First-principles data

Crystal & Symmetry & Case & Method & Result \\
\hline
CoFeNi$_{2}$Pt$_{2}$ & P$\bar{6}$m2, #187 & (2+2) SL & PBEsol & density of states within about 0.4 eV of the Fermi level 1.037 states/eV per atom; spin polarisation near the Fermi level -56.35 %; largest spin moment on one atom 2.815 μB; magnetocrystalline anisotropy (positive for an easy axis) -1.826 meV/atom; magnetocrystalline anisotropy per volume (positive for an easy axis) -23.75 MJ/m³; orbital moment of the most magnetic element 0.041 μB \\
S$_{4}$Sc$_{3}$ & Cmmm, #65 & - & LAK & density of states within about 0.4 eV of the Fermi level 0.281 states/eV per atom \\
O$_{2}$Sc$_{3}$Sn & P6$_{3}$/mmc, #194 & at the lattice parameters of Sc$_{3}$SnN$_{2}$ & rMS-RPBEl & density of states within about 0.4 eV of the Fermi level 0.484 states/eV per atom \\
Ag$_{4}$CaMg & F$\bar{4}$3m, #216 & - & HSE06 & density of states within about 0.4 eV of the Fermi level 0.378 states/eV per atom \\
NiCu3Al6 & P3m1 & - & PBEsol & density of states within about 0.4 eV of the Fermi level 0.248 states/eV per atom \\
MoV$_{2}$ & I4$_{1}$/amd, #141 & - & r2SCAN+SOC & density of states within about 0.4 eV of the Fermi level 0.733 states/eV per atom \\
IrNi3Ge2 & Pmc21 & Ga substituting for Ge (next to 4 Ir and 5 Ni), 1 in 8 & HISS & density of states within about 0.4 eV of the Fermi level 0.244 states/eV per atom \\
ordered InP$_{0.875}$As$_{0.125}$ & Pmmm, #47 & P$_{\mathrm{i}}^{0}$ defect, cell size N$_{atoms}$ = 32 & r2SCAN+D3(BJ) & density of states within about 0.4 eV of the Fermi level 0.267 states/eV per atom \\
GaGe$_{2}$Pd$_{8}$ & Immm, #71 & Cd$_{\mathrm{Pd}}$ defect (next to 2 Ga, 2 Ge and 7 Pd), Cd doping level: 12.5% & HSE06 & density of states within about 0.4 eV of the Fermi level 0.225 states/eV per atom \\
Cu$_{6}$TaTi$_{2}$ & P6/mmm, #191 & - & MS-B86bl & density of states within about 0.4 eV of the Fermi level 0.532 states/eV per atom \\
GePbPt$_{10}$ & Pmmm, #47 & at the lattice parameters of Pt$_{10}$SnPb & HISS & density of states within about 0.4 eV of the Fermi level 0.523 states/eV per atom \\
LaRhSi$_{3}$ & I4mm, #107 & - & r²SCAN & density of states within about 0.4 eV of the Fermi level 0.312 states/eV per atom \\
C$_{8}$PSi$_{55}$ & Cm, #8 & - & HSE06 & density of states within about 0.4 eV of the Fermi level 0.085 states/eV per atom \\
V3Fe3Al2 & R3m & - & PBEsol & density of states within about 0.4 eV of the Fermi level 0.629 states/eV per atom; spin polarisation near the Fermi level -2.79 %; largest spin moment on one atom 1.457 μB \\
L12 Ir$_{3}$Ti & Pm$\bar{3}$m, #221 & Y$_{\mathrm{Ti}}$ defect, substitution level 1/8 & HSE06 & density of states within about 0.4 eV of the Fermi level 0.508 states/eV per atom \\
WTi8CrC10 & C2/m & - & PBEsol & density of states within about 0.4 eV of the Fermi level 0.299 states/eV per atom; spin polarisation near the Fermi level 10.64 %; largest spin moment on one atom 0.849 μB \\